First-principles data

Crystal, Symmetry, Method, Result
CeTmRu, Pnma, r2SCAN, unit cell volume 292.0 Å³; number of formula units Z 4
Au6AgBi5In4, Fmmm, PBEsol, volume of the conventional unit cell (Z = 4) 1444 Å³
monoclinic GaRuO3, P2/c, r2SCAN, unit cell volume 402.4 Å³; number of formula units Z 8
trigonal Ta2Se3Te, P3m1, PBE+D3(BJ), volume of the conventional unit cell (12 atoms) 263.9 Å³; volume per atom 21.99 Å³
cubic Sr3Ir4Sn4, I-43m, PBE, volume of the conventional unit cell (22 atoms) 545.8 Å³
tetragonal Sc6Cu4AlIn, I4/mmm, PBEsol, volume of the unit cell 426.1 Å³; number of atoms in the cell 24; volume per atom 17.75 Å³
tetragonal In2Au4SbP, I4/mmm, SCAN+rVV10, volume of the conventional unit cell 332.9 Å³; number of formula units Z 2
tetragonal CaNb3In2, P4/mmm, r2SCAN, volume of the conventional unit cell 129.3 Å³; number of atoms in the cell 6
Ga3AlP2Sb2, P3m1, MS-PBEl, unit cell volume 200.4 Å³; number of formula units Z 1
hexagonal ZrTiSn, P-62m, PET-MAD-S 1.6 (machine-learned potential), cell volume (9 atoms) 189.8 Å³; volume per atom 21.09 Å³
orthorhombic NiZn2, Cmcm, r2SCAN, unit-cell volume (Z = 4) 146.6 Å³; volume per atom 12.22 Å³
monoclinic RbCuMnF6, C2/c, r2SCAN+rVV10, unit cell volume 532.1 Å³; number of atoms in the cell 36